Q: What does r²SCAN+rVV10, against HSE06's band edges give for Na on Hg's site in Hg3BeS4 [I-42m]?
A: The defect's deepest level, from the nearer band edge is 0.20 eV, the defect's donor level, below the conduction-band bottom is 1.21 eV and the defect's acceptor level, above the valence-band top is 0.20 eV.

Task: estimate the a hydrogen-like model (on r²SCAN+rVV10's band mass) result for Li on Zn's site in HgZn2Se3 [Cc] (remark: a hydrogen-like estimate).
Answer: defect's deepest level, from the nearer band edge 0.04 eV and dopant acceptor level above the valence-band top 0.04 eV

Q: What does r²SCAN, against HSE06's band edges give for an Au atom occupying a Hg lattice site in monoclinic copper mercury indium sulfide (Cu2HgIn2S5) [Cm, No. 8]?
A: The defect's deepest level, from the nearer band edge is 0.30 eV, the defect's acceptor level, above the valence-band top is 0.45 eV, the defect's classical barrier to capture is 0.40 eV and the peak energy of the acceptor's emission is 0.36 eV.

Task: estimate the r²SCAN+rVV10, against HSE06's band edges result for a Ga atom occupying a Ge lattice site in monoclinic GeCN3H6I3 [P21/c, No. 14].
Answer: defect's deepest level, from the nearer band edge 1.07 eV, defect's donor level, below the conduction-band bottom 2.34 eV and dopant acceptor level above the valence-band top 1.07 eV